Computed values

## cubic K$_3$ScF$_6$ (space group Fm-3m, #225)
r²SCAN+rVV10 results
unit-cell volume (40 atoms): 703.6 Å³

## sillenite-type Bi$_{12}$TiO$_{20}$
optB86b-vdW results
unit-cell volume: 1058 Å³
number of atoms in the cell: 66
volume per atom: 16.03 Å³

## Ca$_3$TeO$_4$Br$_2$ (space group Amm2, #38)
r2SCAN results
unit-cell volume (Z = 2): 381.8 Å³
volume per atom: 19.09 Å³

## inverse perovskite La$_3$InN
PBE results
unit-cell volume (5 atoms): 135.7 Å³
volume per atom: 27.14 Å³

## Ti2Pt3 (space group I4/mmm)
PBEsol results
unit-cell volume: 149.6 Å³
number of atoms in the cell: 10

## CaSnI$_4$ (space group P2$_1$/m, #11)
r²SCAN+rVV10 results
unit-cell volume: 486.0 Å³
number of atoms in the cell: 12

## alpha-TeO2 (space group P41212)
r²SCAN+rVV10 results
unit-cell volume (Z = 4): 175.0 Å³

## GdAu$_6$Cd (space group Fm-3m, #225)
r2SCAN results
unit-cell volume: 613.8 Å³
number of atoms in the cell: 32

## Pb$_2$LaF$_7$ (space group P3m1, #156)
HSE06 results
unit-cell volume (10 atoms): 157.0 Å³

## HT-TiPtGe (space group Pnma)
r2SCAN results
unit-cell volume (12 atoms): 186.8 Å³

## Y3Ni2In3 (space group P-62m)
r2SCAN results
unit-cell volume (8 atoms): 176.0 Å³
volume per atom: 22.00 Å³

## ZnGa2SnO6 (space group R3)
PBEsol results
unit-cell volume (hexagonal axes): 315.7 Å³
number of atoms in the cell: 30

## MgPb2SnSe4 (space group C2/m)
r2SCAN results
unit-cell volume: 428.4 Å³
number of formula units Z: 2

## reidite (zirconium silicate)
N12 results
unit-cell volume (Z = 4): 230.7 Å³
volume per atom: 9.614 Å³

## HfZrTi$_2$O$_8$ (space group Pm, #6)
RPBE results
unit-cell volume: 137.4 Å³
number of atoms in the cell: 12
volume per atom: 11.45 Å³

## YFeB (space group P4/nmm, #129)
r²SCAN+rVV10 results
remark: doubtful: it relaxed to a cell whose proportions differ from the given one's by over 8%
unit-cell volume: 94.36 Å³
number of formula units Z: 2